DFT results

An ultrathin sheet of BSe [Fmm2] (2 layers) was studied in HSE06+D3 (remark: doubtful: the cell may not be fully relaxed), where its cleavage energy equals 0.2 J m-2. A sheet of Mg2SeI2 [P-3m1] (3 layers) was studied in HSE06+D3, where its cleavage energy equals 0.2 J m-2. An ultrathin sheet of NbS₂H [R3m] (4 layers) was studied in r²SCAN+D3(BJ), where its cleavage energy equals 0.4 J m-2. Within r²SCAN+D3(BJ)-ATM, an ultrathin sheet of ordered Sn₀.₈Ge₀.₂S₀.₈Se₁.₂ [Cm] (2 layers) is found to have a cleavage energy of 0.3 J m-2.